When Cd4 Pb2 S5 Te1 (No. 156) is calculated with revPBE, the conventional cell volume (12 atoms) is 372.2 Å³.